DFT results

| Formula | Symmetry | Theory | Remark | Result |
|---|---|---|---|---|
| hexagonal Cu3 Sn1 | P63/mmc | r²SCAN | - | unit-cell volume (Z = 2) 112.8 Å³ |
| L10 PdAu | - | LDA | - | cell volume V 30.50 Å³; number of formula units Z 1; volume per atom 15.25 Å³ |
| rhombohedral C1 F6 O2 Te1 | R-3 | r2SCAN+rVV10 | - | unit cell volume (hexagonal axes) 435.9 Å³; number of atoms in the cell 30 |
| orthorhombic Lu2 Mn3 Ni1 Si4 | C222 | HSE06 | doubtful | cell volume V 331.5 Å³; number of atoms in the cell 20 |
| HfNb3In2 | P1 | HSEsol | - | conventional cell volume 229.3 Å³; number of formula units Z 2; volume per atom 19.11 Å³ |
| tetragonal Cu1 Ga1 Mg2 Se4 | I-4 | r²SCAN | - | conventional cell volume (Z = 2) 384.2 Å³ |
| Na3VO4 | Pmn21 | r²SCAN | - | cell volume (16 atoms) 235.2 Å³ |
| PdCl2 | P6/m | PBE | - | unit-cell volume 668.3 Å³; number of formula units Z 6 |
| tetragonal Cu1 In2 Sc3 | P4/mmm | r²SCAN | - | unit cell volume (Z = 1) 123.4 Å³; volume per atom 20.56 Å³ |
| trigonal Ag1 O1 S1 Sb1 | P3m1 | PBEsol | - | unit cell volume 79.20 Å³; number of atoms in the cell 4 |
| tetragonal Co4 Eu1 Sb3 | P4/mmm | MACE-MPA-0 (machine-learned potential) | - | volume of the unit cell 151.4 Å³; number of formula units Z 1 |
| hexagonal Li1 Rh6 Si4 | P-6m2 | r²SCAN | - | conventional cell volume 153.6 Å³; number of formula units Z 1 |
| monoclinic Ge1 P1 Se3 | P21/c | PET-OMAD-S (machine-learned potential) | - | conventional cell volume (Z = 4) 468.7 Å³ |
| orthorhombic Mg1 Na2 Sn1 Te4 | I222 | r2SCAN+rVV10 | - | volume of the conventional unit cell (Z = 2) 490.9 Å³ |
| rhombohedral Ga4 Rh2 Sc1 | R-3m | optPBE-vdW | - | volume of the unit cell (hexagonal axes) 348.1 Å³; number of formula units Z 3 |
| tetragonal In1 N1 Sc1 Ti2 | P4/mmm | PET-OMat-S (machine-learned potential) | - | cell volume V 79.06 Å³; number of formula units Z 1; volume per atom 15.81 Å³ |
| Ag | Fm-3m | LDA | - | volume of the unit cell 64.07 Å³; number of atoms in the cell 4; volume per atom 16.02 Å³ |
| Ta3AlC2 MAX phase | - | PBEsol | - | cell volume 156.8 Å³; number of atoms in the cell 12; volume per atom 13.07 Å³ |
| hexagonal Bi1 Cs3 | P63/mmc | PBEsol | - | unit cell volume (8 atoms) 413.0 Å³; volume per atom 51.63 Å³ |
| CsCaGaTe3 | Cmcm | r2SCAN+rVV10 | - | unit-cell volume (24 atoms) 890.4 Å³; volume per atom 37.10 Å³ |
| orthorhombic P3 S1 Sc4 | Cmmm | HSE06 | - | cell volume (16 atoms) 293.6 Å³ |
| tetragonal H1 Ta2 | I41/amd | PET-MAD-S 1.6 (machine-learned potential) | - | cell volume (Z = 8) 304.3 Å³ |
| orthorhombic Ba1 Er2 Mn1 O5 | Immm | rigid-ion Morse (force field) | - | unit cell volume 256.5 Å³; number of formula units Z 2 |
| orthorhombic Ba3 Cd2 Cu6 O5 Sc2 | Pmm2 | r²SCAN | - | cell volume 310.3 Å³; number of atoms in the cell 18 |